We ran r2SCAN on palladium sulfate (PdSO4) [No. 84] and found that its K/μ is 2.11, its longitudinal wave velocity is 3.67 km/s, its transverse sound velocity is 1.98 km/s, its average speed of sound is 2.21 km/s, its Debye temperature (Θ_D) is 275 K and its theoretical minimum κ_L is 0.74 W m⁻¹ K⁻¹. We ran r2SCAN on YRuRhGa2 [No. 119] (remark: metallic, and in good metals electrons carry most of the heat) and found that its K/μ is 3.62, its longitudinal wave velocity is 4.66 km/s, its transverse sound velocity is 2.09 km/s, its average speed of sound is 2.36 km/s, its Debye temperature (Θ_D) is 269 K and its theoretical minimum κ_L is 0.72 W m⁻¹ K⁻¹. We ran r2SCAN on SrMnAuP [No. 129] (remark: metallic, and in good metals electrons carry most of the heat) and found that its K/μ is 1.89, its longitudinal wave velocity is 3.73 km/s, its transverse sound velocity is 2.08 km/s, its average speed of sound is 2.31 km/s, its Debye temperature (Θ_D) is 247 K and its theoretical minimum κ_L is 0.56 W m⁻¹ K⁻¹. When Cu2CdGeTe2Se2 [C2] is calculated with r2SCAN+rVV10, the K/μ is 2.58, the longitudinal wave velocity is 3.92 km/s, the transverse sound velocity is 1.98 km/s, the average speed of sound is 2.22 km/s, the Debye temperature (Θ_D) is 225 K and the theoretical minimum κ_L is 0.51 W m⁻¹ K⁻¹.